r²SCAN+rVV10 with HSE06 band edges run on pyrite-type MgTe₂ [Pa3̄], V_Mg, in the growth that favours it most (remark: further charges may be stable) finished: formation energy with the Fermi level at midgap = 0.81 eV